We ran DFT (r2SCAN) on Pb3Mg3(TeO6)(PO4)2 [P321] and found that its mean phonon frequency ⟨ω⟩ for Pb atoms is 72 cm-1, its mean phonon frequency ⟨ω⟩ for Mg atoms is 348 cm-1, its mean phonon frequency ⟨ω⟩ for P atoms is 624 cm-1, its mean phonon frequency ⟨ω⟩ for Te atoms is 260 cm-1 and its mean phonon frequency ⟨ω⟩ for O atoms is 463 cm-1.
We ran DFT (PBEsol) on KLuO2 [P6_3/mmc, No. 194] (+4.5% shear strain between [1-100] and [11-20]) and found that its wavenumber of the lowest-lying optical phonon at the Brillouin zone centre (negative if imaginary) is 40.66 cm-1.
When Fr2Zn2S3 [C2/m] is calculated with r2SCAN+rVV10, the effective electron mass at 14° to the a direction is 0.21 m₀, the electron effective mass along the b axis is 0.22 m₀ and the electron effective mass me* at 14° from the (001) normal is 0.34 m₀.
When yttrium oxytelluride [I4/mmm, No. 139] (+2% biaxial strain in the (110) plane, other dimensions held) is calculated with DFT (PBEsol), the mh* (harmonic average over directions) is 0.419 m₀, the strain-induced change in total energy is 8.967 meV/atom and the direction-averaged in-plane stress σip (positive for tension) is 3.691 GPa.
We ran DFT (r2SCAN) on Ti2Mo2Ni [I4/mmm, No. 139] and found that its optical absorption per unit volume of a small spherical particle in water between 400 and 700 nm is 9.6 μm²/μm³ and its optical absorption per unit volume of a small spherical particle in water between 700 and 1350 nm is 3.7 μm²/μm³.
When Pd6Cu5Au [Cmmm, No. 65] is calculated with DFT (r2SCAN), the density of states at the Fermi level is 0.55 per eV per atom.
When AlNbO4 [Pnc2] is calculated with DFT (r2SCAN), the C11 is 405 GPa, the C12 is 167 GPa, the C13 is 96.0 GPa, the C22 is 383 GPa, the C23 is 165 GPa and the C33 is 291 GPa.
We ran r2SCAN+rVV10 on USnSe3 [P2_1/m, No. 11] and found that its principal EFG component Vzz at the Sn site is -8.55 ×10²¹ V/m² and its quadrupole asymmetry parameter for tin is 0.11.